First-principles data

SrCuO2 (Cmcm), at 15 GPa / SG4 / density of states within about 0.2 eV of the Fermi level: 0.166 states/eV per atom
NiPt5 (Cmmm) / r2SCAN / states at Fermi level with spin-orbit coupling: 1.34 per eV per atom / cohesive energy with spin-orbit coupling: 5.10 eV/atom
Ra (111) (Im-3m) on a Bi2Te3 (0001) (R-3m) substrate / r²SCAN+rVV10 / shortest distance across: 3.36 Å
scheelite LuNbO4 (I41/a), electrons / HSE06 with spin–orbit coupling / Seebeck coefficient at 300 K (doping 1e+18 per cm³): -744 μV/K / Seebeck coefficient at 300 K (doping 1e+19 per cm³): -546 μV/K / Seebeck coefficient at 300 K (doping 1e+20 per cm³): -350 μV/K / Seebeck coefficient at 300 K (doping 1e+21 per cm³): -165 μV/K
HfSe2Te4Zr2 (Cm), ultrathin sheet, number of layers: 2 / r²SCAN+D3(BJ) / cleavage energy: 0.36 J/m2
melt-quenched amorphous Si23.8Li8.1Al6.5O61.5 / r²SCAN+rVV10 (remark: a learned potential made the glass) / density: 2.334 g/cm³ / Young's modulus: 65.049 GPa / mean coordination of the cations: 3.966 / mean bond length: 1.727 Å / formation energy: -2.948 eV/atom
GaRh4Zn3 (P4/mmm) / r2SCAN / resistivity times mean free path along worst axis: 9.63 ×10⁻¹⁶ Ω m²
paraelastic NdPP / r2SCAN / electrons per atom (filled shells, Nd 5d): 1.1 / band centre from the valence band top (filled shells, Nd 5d): -3.65 eV / electrons per atom (filled shells, P 3p): 1.1 / band centre from the valence band top (filled shells, P 3p): -5.91 eV / electrons per atom (filled shells, O 2p): 4.9 / band centre from the valence band top (filled shells, O 2p): -3.00 eV